Calculated properties

r2SCAN gives orthorhombic Dy3Ni4Sn4 (Immm, orthorhombic) a unit cell volume of 429.0 Å³, a number of formula units Z of 2 and a volume per atom of 19.50 Å³. SevenNet-0 (machine-learned potential) predicts that trigonal ordered In0.5Al0.5N (P3m1, trigonal) has a unit cell volume (4 atoms) of 53.21 Å³. PET-MAD-S 1.6 (machine-learned potential) gives tetragonal Al2As7B3Ga2 (I-4m2, tetragonal) a unit cell volume of 522.5 Å³ and a number of atoms in the cell of 28. r2SCAN predicts that rhombohedral Rh3Se8 (R-3, rhombohedral) has a unit cell volume (hexagonal axes, 33 atoms) of 654.4 Å³. HSE06 predicts that NiAl2 (P-62m) has a unit cell volume (Z = 3) of 118.9 Å³ and a volume per atom of 13.21 Å³. PBEsol gives orthorhombic AlGaTa4 (Cmmm, orthorhombic) a unit cell volume of 202.6 Å³ and a number of formula units Z of 2. PBE gives orthorhombic BaGeHgSe4 (Ama2, orthorhombic) a unit cell volume of 883.0 Å³ and a number of formula units Z of 4. MACE-MPA-0 (machine-learned potential) predicts that AgCuIn2S4 (I-4) has a unit cell volume (16 atoms) of 377.1 Å³. r2SCAN predicts that hcp Ru has a unit cell volume of 27.09 Å³ and a number of atoms in the cell of 2. PET-MAD-S 1.6 (machine-learned potential) gives tetragonal HfSbY (P4/nmm, tetragonal) a unit cell volume of 150.6 Å³ and a number of formula units Z of 2. r2SCAN gives harmunite (CaFe2O4) a unit cell volume (Z = 4) of 295.4 Å³ and a volume per atom of 10.55 Å³. PBEsol predicts that triclinic KSbSe2 (P-1, triclinic) has a unit cell volume (16 atoms) of 480.5 Å³. r2SCAN gives tetragonal AgAuGe2Sr (I-4m2, tetragonal) a unit cell volume (10 atoms) of 213.9 Å³. SevenNet-0 (machine-learned potential) gives hexagonal MgN2Sn (P-6m2, hexagonal) a unit cell volume (Z = 1) of 53.99 Å³. r2SCAN gives monoclinic CrO8P2 (C2/c, monoclinic) a unit cell volume (44 atoms) of 563.2 Å³. EAM (force field) gives tetragonal AuFePt2 (P4/mmm, tetragonal) (remark: not the ground state) a unit cell volume (Z = 1) of 57.49 Å³ and a volume per atom of 14.37 Å³. PET-OMat-S (machine-learned potential) gives orthorhombic AlNi4Pd2Ti5 (Imm2, orthorhombic) a unit cell volume (Z = 2) of 336.5 Å³. AM05 predicts that tetragonal IrMo2Rh (P4/mmm, tetragonal) has a unit cell volume of 57.17 Å³ and a number of atoms in the cell of 4. PBEsol gives trigonal N3W2Zr (P-3m1, trigonal) a unit cell volume of 63.28 Å³ and a number of atoms in the cell of 6. r2SCAN predicts that cubic InLi2Pt (F-43m, cubic) has a unit cell volume of 254.6 Å³, a number of formula units Z of 4 and a volume per atom of 15.91 Å³. SevenNet-0 (machine-learned potential) gives tetragonal BNi2 (I4/mcm, tetragonal) a unit cell volume of 105.3 Å³, a number of atoms in the cell of 12 and a volume per atom of 8.779 Å³. PBEsol predicts that tetragonal CuMgO4Zn2 (I-42m, tetragonal) has a unit cell volume of 188.1 Å³ and a number of atoms in the cell of 16. PET-MAD-S 1.6 (machine-learned potential) gives tetragonal GeInMoS8Y (I-4m2, tetragonal) a unit cell volume (Z = 2) of 590.4 Å³. r²SCAN+U+rVV10 gives trigonal Cl6CsErMn (P312, trigonal) a unit cell volume of 296.8 Å³, a number of formula units Z of 1 and a volume per atom of 32.98 Å³. r²SCAN+rVV10 predicts that hexagonal BaRh (P6_3/mmc, hexagonal) has a unit cell volume of 117.3 Å³, a number of atoms in the cell of 4 and a volume per atom of 29.33 Å³. r2SCAN predicts that orthorhombic Ag5AsF2O4 (Amm2, orthorhombic) has a unit cell volume of 347.3 Å³, a number of formula units Z of 2 and a volume per atom of 14.47 Å³. PET-OMAD-S (machine-learned potential) predicts that Sn2SiGe3 (Imm2) has a unit cell volume (12 atoms) of 312.1 Å³ and a volume per atom of 26.01 Å³. r²SCAN+rVV10 gives monoclinic Al2CsIn3Te8 (C2/m, monoclinic) a unit cell volume of 952.3 Å³ and a number of atoms in the cell of 28. r²SCAN+rVV10 gives W2O3IBr3 (Cm) a unit cell volume (36 atoms) of 845.5 Å³. r²SCAN+rVV10 predicts that cubic Bi4Ce3Pd3 (I-43d, cubic) has a unit cell volume of 1012 Å³ and a number of formula units Z of 4. PET-OMAD-S (machine-learned potential) gives monoclinic Sb4VW (Cm, monoclinic) a unit cell volume of 247.3 Å³ and a number of formula units Z of 2. r²SCAN+rVV10 predicts that tetragonal Er2Mg3Ru (P4/mmm, tetragonal) has a unit cell volume (6 atoms) of 136.8 Å³ and a volume per atom of 22.80 Å³.